Al₀.₈Zr₀.₂O₁.₆/GaN stack | r2SCAN with hybrid band edges (remark: a learned potential made the glass; this method failed a lab check: barrier for electrons) | conduction-edge offset (Al₀.₈Zr₀.₂O₁.₆ relative to GaN) 2.537 eV
ZrS₂ monolayer on a Zn(0001) electrode | r2SCAN+rVV10 with HSE06 band edges (remark: this method failed a lab check: a barrier's change between two contacts, against spectra) | Ec − EF at the interface 0.317 eV | EF − Ev at the interface 1.669 eV
Hf₀.₆Ca₀.₄O₁.₃₇N₀.₁₅/4H-SiC stack | r2SCAN with hybrid band edges (remark: a learned potential made the glass; this method failed a lab check: barrier for electrons) | conduction-edge offset (Hf₀.₆Ca₀.₄O₁.₃₇N₀.₁₅ relative to 4H-SiC) 0.392 eV
C49 ZrSi₂(001)/monoclinic ZrO₂(110) interface | r2SCAN+rVV10 with HSE06 band edges (remark: this method failed a lab check: a barrier's change between two metals on one substrate) | Ec − EF at the interface 1.38 eV | EF − Ev at the interface 3.82 eV